First-principles data

Calculations on calcium fluoride hydride in P4₂22 with DFT-r2SCAN yield a computed energy band gap of 3.80 eV.
With DFT-HSE06, we obtain for the potassium thallium cadmium fluoride KTlCdF₄ in I4mm a computed energy band gap of 5.15 eV.
With DFT-HSE06, we obtain for Na4FeIn3O8 in R-3m a computed energy band gap of 3.50 eV.
With r²SCAN+U, we obtain for the sodium lithium cobalt chloride Na₃Li₃CoCl₈ in R3̄m a computed energy band gap of 3.44 eV.